Simulation summary

## Ba$_2$HfO$_4$ in Pbam
DFT (r2SCAN) results
unit cell volume: 235.6 Å³
number of formula units Z: 2

## TiPdGe in Pnma
DFT-PBEsol results
unit cell volume: 182.1 Å³
number of atoms in the cell: 12

## InSb
DFT (LDA) results
unit cell volume: 269.6 Å³
number of atoms in the cell: 8

## RhZn$_7$ in Fm$\bar{3}$m
DFT (r2SCAN) results
unit cell volume (Z = 4): 438.4 Å³

## RuFeZn$_4$ in Pmmm
SevenNet-0 (machine-learned potential) results
unit cell volume: 84.14 Å³
number of formula units Z: 1
volume per atom: 14.02 Å³

## Hg3Zn5S8 in Pm
PET-OMAD-S (machine-learned potential) results
unit cell volume: 341.1 Å³
number of formula units Z: 1

## MoW$_5$Si$_2$ in P$\bar{4}$m2
DFT-PBEsol results
unit cell volume (8 atoms): 117.2 Å³
volume per atom: 14.64 Å³

## LiInTe$_2$ in P3m1
r2SCAN+rVV10 results
unit cell volume (Z = 1): 117.5 Å³

## Na$_3$SnSb$_3$Te$_7$ in R3
r2SCAN+rVV10 results
unit cell volume (hexagonal axes): 1312 Å³
number of atoms in the cell: 42

## K2CuRhCl6 in Fm-3m
r2SCAN+rVV10 results
unit cell volume: 886.8 Å³
number of formula units Z: 4

## NaCl-type LaAs
r2SCAN+rVV10 results
unit cell volume (Z = 4): 235.6 Å³
volume per atom: 29.45 Å³

## PdGa in P2$_1$3
r2SCAN-L results
unit cell volume: 121.3 Å³
number of atoms in the cell: 8
volume per atom: 15.16 Å³